{"formula": "Mg2Ag5Ga4", "sg": "Immm", "xc": "r²SCAN", "Ga NQCC (absolute value) [MHz]": 29.9, "position of the highest-frequency peak in the gallium NQR spectrum [MHz]": 14.9}
{"formula": "Y3Sc2Al3", "sg": "Immm, #71", "xc": "r²SCAN", "ρλ product along the least favorable axis [×10⁻¹⁶ Ω m²]": 36.7}
{"formula": "AgInSiTe4", "sg": "I-4, #82", "xc": "PET-OMat-S (machine-learned potential)", "minimum optical phonon frequency ω_min at the Γ point (imaginary modes negative) [1/cm]": 35.16, "lattice thermal conductivity at 300 K, averaged over x, y and z [W/(m·K)]": 1.530, "lattice thermal conductivity perpendicular to the c axis at 300 K [W/(m·K)]": 1.565, "κph ∥ c at 300 K [W/(m·K)]": 1.461, "mean κ_lat of the monoisotopic crystal at T = 300 K [W/(m·K)]": 1.549}
{"formula": "Fe5CoIr6", "sg": "C2/m", "xc": "r²SCAN", "plasma frequency [eV]": 4.54, "RMS Fermi velocity [×10⁵ m/s]": 4.30, "product of resistivity and mean free path [×10⁻¹⁶ Ω m²]": 11.1, "ωp,min [eV]": 4.14, "maximum plasma frequency [eV]": 5.21, "ρ × λ (best axis) [×10⁻¹⁶ Ω m²]": 8.70}
{"formula": "amorphous SiO2–Na2O (79.5 mol% SiO2, 20.5 mol% Na2O)", "xc": "r2SCAN+rVV10", "remark": "a learned potential made the glass; this method failed its lab check; its conductivities tend to be low", "Allen–Feldman κ at 600 K [W/(m·K)]": 0.958}
{"formula": "Li2Cu2F5", "sg": "P21/m, #11", "xc": "r²SCAN", "calculated band gap Eg [eV]": 0.0}
{"formula": "GaPaCl5", "sg": "C2/c, #15", "xc": "r2SCAN+rVV10", "energy above the convex hull [meV per atom]": 126, "cohesive energy (E_coh) [eV per atom]": 4.13, "D_calc [g/cm³]": 3.60, "SOC-corrected formation energy [eV per atom]": -1.781}
{"formula": "Tl4Nd3TmS8", "sg": "R-3m, #166", "xc": "r2SCAN+rVV10", "band center ε_3p − E_VBM of occupied S states [eV]": -2.49}